Calculated properties

Formula  Space group  System  Method  Remark  Specific surface energy [J m-2]
ZnNbF6  R-3  (11-20) surface, 10.5 Å film  PBEsol  -  0.58
X2-Lu2SiO5  C2/c  (20-1) surface  r2SCAN  -  1.19
calcium palladium arsenide Ca3Pd7As4  C2/m, no. 12  (112) facet  r2SCAN  -  0.92
Ir-Au-Zn compound IrAu2Zn5  I4/mmm, no. 139  (100) facet, 10.0 Å thick layer  HSE06  doubtful: it includes the strain energy of another functional's geometry  1.17
hafnium nitride HfN  P6_3/mmc, no. 194  (10-10) facet, 10.8 Å thick layer  PET-MAD-S 1.6 (machine-learned potential)  -  2.46
In2MoO6  P42/mnm  (100) surface  r2SCAN  -  0.87
rutile SnO2(310) surface  -  -  r2SCAN  -  1.64
titanium molybdenum silicide TiMo2Si  P4_2/mmc, no. 131  (001) facet  r2SCAN  -  2.63
strontium iridium arsenide SrIr2As2  I4/mmm, no. 139  (103) facet, Ir termination above As  r2SCAN  -  0.63
mercury lead bromide HgPb2Br4  C2/m, no. 12  (110) facet, 4.2 Å thick layer  r2SCAN  -  0.12
cesium magnesium titanium oxide Cs2MgTiO4  Pca2_1, no. 29  (100) facet  r2SCAN+rVV10  -  0.95
MgSc4Al5  P4/mmm  (101) surface, 9.3 Å film  HSEsol  doubtful: it includes the strain energy of another functional's geometry  1.53
tantalum oxide Ta3O8  Pmma, no. 51  (101) facet  r2SCAN  -  0.75
calcium chromium fluoride CaCrF6  R-3, no. 148  (0001) facet, half a plane of Ca termination above 3 F  r2SCAN+U  -  0.39
Fe3Pd4  C2/m  (001) surface, ending in Pd over Pd and Fe  r2SCAN  -  1.69
SrLa2S2F4  I4/mmm  (100) surface, 6.0 Å film  SevenNet-l3i5 (machine-learned potential)  -  0.83
Sr-Cu-Zn compound SrCu4Zn2  Pnma, no. 62  (010) facet  r2SCAN  -  0.94
Ba-Sr compound Ba5Sr2  R-3m, no. 166  (11-20) facet, 3.4 Å thick layer  HSE06  doubtful: it includes the strain energy of another functional's geometry  0.34
zirconium aluminum oxide Zr3AlO  Cmcm, no. 63  (010) facet  r2SCAN  -  1.59
BiAsS3(010) surface  Pnma, no. 62  3.8 Å thick layer  PET-OMat-S (machine-learned potential)  -  0.07
CO2(110) surface  Pa-3, no. 205  -  r2SCAN+rVV10  -  0.15
bismuth platinum selenide BiPt5Se3  Pc, no. 7  (001) facet  r2SCAN  -  0.63
LaCu13  Fm-3c  (100) surface, ending in half a plane of La over 2 Cu  r2SCAN  -  1.53
half-Heusler PtYbSb(110) surface  -  6.9 Å thick layer  PBEsol  -  1.08
Ni-Pt compound Ni4Pt5  C2/m, no. 12  (11-3) facet  r2SCAN  -  1.70
Pd-Pt compound Pd3Pt2  I4/mmm, no. 139  (001) facet  PBEsol  -  1.94
Ac5Pd2O12  C2/m  (11-2) surface  r2SCAN  -  0.74
calcium copper phosphide CaCu4P2  P4_2/mnm, no. 136  (001) facet, 9.4 Å thick layer  SOGGA  doubtful: it includes the strain energy of another functional's geometry  1.34
ZrSbSe  Immm  (011) surface  r2SCAN+rVV10  -  0.60
MgPbSe2  C2/m  (100) surface, 4.0 Å film  r2SCAN  -  0.33
Zn2TiON2  P63mc  (11-20) surface  r2SCAN  -  1.54
copper zinc gallium sulfide CuZnGaS3  C222_1, no. 20  (130) facet  r2SCAN  -  0.56